Simulation summary

[PBEsol + spin-orbit coupling] WNiP (P-62m): highest phonon energy = 53 meV
[r²SCAN] Ti2NbC (C2/m): highest phonon energy = 88 meV
[PBEsol + spin-orbit coupling] Sc3PtZn2 (P-3m1): highest phonon energy = 34 meV
[PBEsol + spin-orbit coupling] Th2Pd (I4/mcm): highest phonon energy = 19 meV
[PBEsol + spin-orbit coupling] WP2 (tungsten diphosphide) (Cmc21): highest phonon energy = 68 meV
[PBEsol + spin-orbit coupling] YPtIn (P-62m): highest phonon energy = 24 meV
[PBEsol + spin-orbit coupling] L12 Ni3Sn: highest phonon energy = 34 meV